KInP2S6 (Imm2, orthorhombic)
functional: vdW-DF3-opt1
ΔE_mix vs. Immm InPS3 and Immm KPS3: -1.626 meV atom⁻¹